orthorhombic NaY(BH₄)₄ (Cmcm, #63)
functional: r2SCAN meta-GGA
unit cell volume (Z = 4): 923.1 Å³

tetragonal AlB₄N₅ (I4̄m2, #119)
functional: r2SCAN meta-GGA
unit cell volume (Z = 2): 133.9 Å³
volume per atom: 6.695 Å³

tetragonal YAu₂Si₂ (I4/mmm, #139)
functional: r2SCAN meta-GGA
unit cell volume (Z = 2): 183.6 Å³

tetragonal CaSrNb₂O₆ (P4/mmm, #123)
functional: DFT (PBEsol)
unit cell volume: 127.9 Å³
number of formula units Z: 1